crystal  space group  theory  electric field gradient Vzz at Sr [×10²¹ V/m²]  Sr-site field-gradient asymmetry parameter  Sr NQCC (absolute value) [MHz]  frequency of the uppermost Sr NQR line [MHz]  electric field gradient Vzz at Al [×10²¹ V/m²]  Al-site field-gradient asymmetry parameter
Ag₉Al₂Sr  I4₁/amd, tetragonal  DFT-r2SCAN  0.43  0.00  3.18  0.530  1.10  0.87